Computed values

orthorhombic BaSrMnS₃ in Pnma, orthorhombic, at 300 K by r2SCAN+rVV10 -> lattice thermal conductivity along the a axis within a single 100 nm grain 1.7 W/(m K), grain-interior phonon thermal conductivity parallel to b at 100 nm grain size 2.4 W/(m K), κ_L along c in a single 100 nm grain 1.3 W/(m K)
tetragonal Hf₂NbSb in P4/mmm, tetragonal by WC -> theoretical electronic band gap 0.0 eV
tetragonal Mg₂ZrCo in P4mm, tetragonal by r²SCAN -> wavelength of the dip in reflectivity 550 nm, reflectance R(λ_dip) 51 %
NbB on InAlAs2(001) by r2SCAN with HSE06 band edges (remark: this method failed its lab check) -> n-type SBH 0.56 eV, p-type SBH 0.80 eV